DFT results

When Mn3Si5 [No. 118] is calculated with r2SCAN meta-GGA, the total magnetic moment is 1.00 μB per formula unit.
We ran PBE0 on CaBa2O3 [No. 164] and found that its magnetic moment is 0.00 μB/formula unit.